Computed values

Compound; Space group; Functional; Result
chalcopyrite lithium aluminum telluride; -; Boltzmann equation in r2SCAN+rVV10; "fractional contribution of intermode tunnelling to κph at T = 300 K from the phonon Boltzmann equation in r2SCAN 1.52 %; r2SCAN Boltzmann-transport lattice thermal conductivity anisotropy (highest/lowest direction) at 300 K 1.35; worst-direction phonon thermal conductivity kph at 300 K (Boltzmann transport, r2SCAN) 5.61 W/m·K; average frequency-normalised phonon broadening at 300 K from r2SCAN including dispersion interactions 1.0 %; average lattice thermal conductivity at 300 K from the Boltzmann transport equation with r2SCAN 6.26 W/m·K"
HfSeS; P3m1; Boltzmann equation in r2SCAN+rVV10; "fractional contribution of intermode tunnelling to κph at T = 300 K from the phonon Boltzmann equation in r2SCAN 0.00 %; r2SCAN Boltzmann-transport lattice thermal conductivity anisotropy (highest/lowest direction) at 300 K 6.10; worst-direction phonon thermal conductivity kph at 300 K (Boltzmann transport, r2SCAN) 2.36 W/m·K; mean relative phonon linewidth at 300 K (BTE, r2SCAN) 3.10 %; average κ_lat (r2SCAN+vdW, 300 K) 10.4 W/m·K"